InGa7As8 (#216) was studied in r2SCAN meta-GGA, where its electron band mass equals 0.05 m_e.

HgNi3SbO8 (#166) was studied in r2SCAN+U (remark: the magnetic order is undecided), where its net magnetization equals 0.08 μB/atom.

SrMg2Cu2 (#12) was studied in r2SCAN meta-GGA, where its unscreened plasma energy of the conduction electrons equals 5.29 eV, its lowest unscreened intraband plasma energy over electric-field directions equals 4.27 eV, its energy of the lowest-lying plasmon equals 9.29 eV, its plasmonic FOM (−Re ε/Im ε) at 633 nm equals 1.8, its percentage of solar radiation absorbed by an opaque slab equals 24 % and its daylight transmittance of a 10 nm film equals 46 %.

Mo_As in zircon-type scandium orthoarsenate was studied in HSE06 hybrid DFT, where its charge-state transition level (+/0) referenced to the VBM equals 4.18 eV, its charge-state transition level (+/0) under the CBM equals 1.82 eV, its charge-state transition level (2-/3-) referenced to the VBM equals 5.40 eV and its charge-state transition level (2-/3-) under the CBM equals 0.60 eV.

Within r2SCAN+rVV10, Fm-3m SrCl2(110) on Pca21 ZrO2(110) is found to have a W_sep of 1.39 J/m^2, a shortest interfacial contact distance of 2.47 Å and an interface dipole Δ of -0.194 eV.

SrZrSi2O7 (30-2) (#14) (top layer SrZrSiO4, then O, from the bulk band edges) was studied in r2SCAN meta-GGA, where its surface EA equals 1.23 eV.

Within r2SCAN meta-GGA, MgIn2O4 (Imma) is found to have an elastic tensor component C44 of 85.9 GPa, an elastic tensor component C55 of 78.6 GPa and an elastic tensor component C66 of 35.8 GPa.

NiBe (nickel beryllide) (#221) was studied in r2SCAN meta-GGA, where its frequency of the highest phonon mode equals 522 cm-1, its average phonon frequency equals 354 cm-1, its Debye temperature from the mean phonon frequency equals 679 K, its largest frequency gap in the phonon band structure equals 213 cm-1, its zero-point energy equals 65.8 meV/atom and its cv at 298 K equals 0.569 kJ/(kg K).

Within HSE06 + spin-orbit coupling, electrons in Mg2CdSeS2 (Cmc21) is found to have a max. power factor/τ (T = 300 K) of 2.0 ×10¹⁰ W/(m K² s), a max. power factor/τ (T = 600 K) of 5.4 ×10¹⁰ W/(m K² s) and a max. power factor/τ (T = 900 K) of 9.7 ×10¹⁰ W/(m K² s).

tetragonal InTe (I4/mcm) was studied in r2SCAN meta-GGA, where its rigidity modulus equals 13 GPa and its Young's modulus E equals 34 GPa.

Sr4Au2Bi5 (#10) was studied in r2SCAN+rVV10, where its Fermi-level density of states g(EF) in the presence of SOC equals 0.38 per eV per atom.

Within r2SCAN+rVV10, Nb2WTe4Se2 (#160) is found to have a formation enthalpy of -0.49 eV/atom.

Within r2SCAN+rVV10, C22H22CoN4O6 (#2) is found to have a Bader partial charge averaged over N sites of -1.08 e, a Bader partial charge averaged over H sites of 0.18 e, a Bader partial charge averaged over Co sites of 1.42 e, a Bader partial charge averaged over C sites of 0.30 e and a Bader partial charge averaged over O sites of -1.26 e.

Within r2SCAN+rVV10 and r2SCAN, BaO (barium monoxide) (#194) is found to have an electron Fröhlich coupling constant of 2.49, a polaron binding energy for electrons of 123 meV, an effective mass of the electron polaron of 0.68 m_e and an average LO phonon energy of 48 meV.

Ca2YNi4Ga2 (#12) was studied in r2SCAN meta-GGA, where its density of states at the Fermi energy equals 0.62 per eV per atom.

Within r2SCAN meta-GGA, the 193Ir Mössbauer spectrum of NbVIr2Ge2 (#6) is found to have an average isomer shift relative to Ir metal of 1.31 mm/s.

Sc6MnSn2 (P-62m) was studied in r2SCAN meta-GGA, where its 450 nm reflectance equals 43 %, its 550 nm reflectance equals 45 %, its 633 nm reflectance equals 44 % and its 650 nm reflectance equals 44 %.

Within HSE06 hybrid DFT, MnAl2Se3S (#1) is found to have a theoretical energy gap of 3.49 eV.

Within DFT (PBEsol), Hf3Zr3PdSb2 (#189) is found to have a formation enthalpy of -0.64 eV/atom.

Ga5Al2P3Sb4 (#160) (at 1.5 GPa) was studied in DFT (PBEsol), where its softest optical mode frequency at q = 0 (negative if unstable) equals 28.55 cm-1.

Within evGW0@r2SCAN, AgInGa4TeS3Se4 (#8) is found to have a theoretical energy gap of 1.58 eV.

Sr5Ga2Sb (I4/mcm) was studied in r2SCAN meta-GGA, where its spontaneous magnetization equals 0.096 T and its spin polarization ratio at the Fermi level equals 44 %.

As measured, Ca3AlSb3 (orthorhombic, Pnma) has a density of 4.14 g/cm³ (calculated from X-ray cell). Within r2SCAN+rVV10, Ca3AlSb3 (Cmce) is found to have an energy above the hull (EAH) of 26 meV/atom, an E_coh of 3.68 eV/atom, a crystallographic density Dx of 4.03 g/cm^3 and a formation energy with SOC of -0.993 eV/atom.

Within DFT (PBEsol), Pb5STe4 (R-3m) is found to have an elastic-constant Debye temperature TD of 190.9 K.

Ca5Al (#65) was studied in r2SCAN meta-GGA, where its imaginary part of the interband dielectric function at 3 eV equals 3.7 and its imaginary part of the interband dielectric function at 5 eV equals 2.9.

C15H10N2OS (#2) was studied in r2SCAN+rVV10, where its S NQCC (absolute value) equals 27.8 MHz and its maximum sulfur nuclear quadrupole resonance (NQR) frequency equals 14.8 MHz.

Within r2SCAN meta-GGA, Mg3Rh4Al (#123) is found to have an elastic tensor component C11 of 245 GPa, an elastic tensor component C12 of 100 GPa, an elastic tensor component C13 of 99.1 GPa, an elastic tensor component C33 of 218 GPa, an elastic tensor component C44 of 87.5 GPa and an elastic tensor component C66 of 83.4 GPa.

Within r2SCAN+rVV10, SnAsN (#14) is found to have a L* (CIELAB colour) of 79, a CIELAB red-green coordinate a* of -3, a colour coordinate b* of -2 and a chroma in the CIE L*a*b* colour space of 3.

Within r2SCAN + spin-orbit coupling, HfZrFe4 (#216) is found to have a local orbital moment on Hf for spin quantisation along the a axis of -0.030 μ_B, a local orbital moment on Zr for spin quantisation along the a axis of -0.020 μ_B and a local orbital moment on Fe for spin quantisation along the a axis of 0.042 μ_B.

Ta2VC3 (10-1) (#12) was studied in r2SCAN meta-GGA, where its γ_surf equals 1.62 J/m^2.

TlSr2YCu2O7 (P4/mmm) was studied in r2SCAN shifted to the HSE06 gap, where its static refractive index n(0) equals 2.34, its electronic dielectric constant equals 5.47, its real part of the complex refractive index at 589 nm equals 2.54, its Δn(λ → ∞) equals 0.103, its Δn at 589 nm equals 0.223 and its direct optical absorption onset E_onset at 1 μm⁻¹ equals 3.02 eV.

Cl on O's site in YScO3 (Ibca) (site 16f at 0.12 0.11 0.16, in the growth that favours it most) was studied in r2SCAN with HSE06 band edges, where its E_form at the VBM (q = +1) equals -2.79 eV and its E_form at the VBM (q = -1) equals 7.09 eV.